Simulation summary

| Formula | Symmetry | Method | Result |
|---|---|---|---|
| Ta4Nb2C3 | P31m | r2SCAN | unit cell volume 125.2 Å³; number of atoms in the cell 9 |
| Mg6PdGa2 | P-62m | PBEsol | cell volume V (Z = 1) 170.5 Å³ |